First-principles data

According to a learned potential, harmonic, on a structure that the potential relaxed and DFT didn't, K₂CdSiS₄ (I-42m) has an upper-to-lower edge frequency ratio of the lowest phonon band gap (machine-learning potential, 1 if no gap) of 1.19, an EZP (ML potential) of 39.6 meV per atom and a vibrational entropy at 298 K by a learned potential of 252.0 J/(mol K).

According to PET-OMAD-S (machine-learned potential), rock-salt yttrium monosulfide (YS) has a mean coefficient of linear thermal expansion at room temperature of 11.73 ppm/°C, a mode-averaged Grüneisen parameter at room temperature of 1.819, a Cp at room temperature of 46.44 J/(mol K) and a S(298.15 K) of 58.68 J/(mol K).

At the PET-OMAD-S (machine-learned potential) level, CuAu-ordered InGaSb₂ shows a lowest Γ-point phonon frequency excluding acoustic modes (imaginary reported as negative) of 44.25 cm^-1, a mean coefficient of linear thermal expansion at room temperature of 2.070 ppm/°C, a mode-averaged Grüneisen parameter at room temperature of 0.210, a Cp at room temperature of 96.20 J/(mol K) and a S(298.15 K) of 168.40 J/(mol K).

According to PBEsol, quasi-harmonic to first order, at constant pressure, PrOs₂B₂ (Fddd) has an isobaric heat capacity Cp at room temperature (PBEsol) of 103.0 J/(mol K).

At the PBEsol, quasi-harmonic to first order, at constant pressure level, MoH2 (P63mc) shows an isobaric heat capacity Cp at room temperature (PBEsol) of 31.5 J/(mol K).

According to PBEsol, LiPd₂Sn (Fm-3m) has a lowest Γ-point phonon frequency excluding acoustic modes (imaginary reported as negative) of 120.0 cm^-1, a mean coefficient of linear thermal expansion at room temperature of 13.85 ppm/°C, a mode-averaged Grüneisen parameter at room temperature of 2.063, a Cp at room temperature of 95.76 J/(mol K) and a S(298.15 K) of 140.64 J/(mol K).

At the PET-OMAD-S (machine-learned potential) level, thortveitite-type indium disilicate (In2Si2O7) shows a lowest Γ-point phonon frequency excluding acoustic modes (imaginary reported as negative) of 105.2 cm^-1, a mean coefficient of linear thermal expansion at room temperature of 2.529 ppm/°C, a mode-averaged Grüneisen parameter at room temperature of 0.496, a Cp at room temperature of 190.3 J/(mol K) and a S(298.15 K) of 190.7 J/(mol K).

According to PET-OMAD-S (machine-learned potential), pyrite-type platinum diarsenide (PtAs2) has a lowest Γ-point phonon frequency excluding acoustic modes (imaginary reported as negative) of 99.83 cm^-1, a mean coefficient of linear thermal expansion at room temperature of 7.770 ppm/°C, a mode-averaged Grüneisen parameter at room temperature of 1.531, a Cp at room temperature of 70.50 J/(mol K) and a S(298.15 K) of 92.64 J/(mol K).

At the PET-OMAD-S (machine-learned potential) level, CuAu-ordered InGaP₂ shows a mean coefficient of linear thermal expansion at room temperature of 4.675 ppm/°C, a mode-averaged Grüneisen parameter at room temperature of 0.606, a Cp at room temperature of 89.68 J/(mol K) and a S(298.15 K) of 120.52 J/(mol K).

According to a learned potential, harmonic, on a structure that the potential relaxed and DFT didn't, LuBiF₆ (P-6) has an upper-to-lower edge frequency ratio of the lowest phonon band gap (machine-learning potential, 1 if no gap) of 1, an EZP (ML potential) of 46.9 meV per atom and a vibrational entropy at 298 K by a learned potential of 202.4 J/(mol K).

At the PET-MAD, anharmonic (SCPH), on a structure that the potential relaxed and DFT didn't level, BaCd₂Sb₂ (P-3m1) (temperature: 600) shows a vibrational entropy at 600 K from SCPH with a machine-learning potential of 326.0 J/(mol K) and a minimum T with no imaginary phonon modes (SCPH + MLIP) of 0.0 K.

According to r2SCAN, harmonic, Cs2ZrSeCl4 (P4mm) has an upper edge divided by lower edge of the lowest-frequency gap in the r2SCAN phonon spectrum (set to 1 without a gap) of 1, a r2SCAN zero-point vibrational energy of 22.6 meV per atom and a r2SCAN vibrational entropy at 298 K of 363.2 J/(mol K).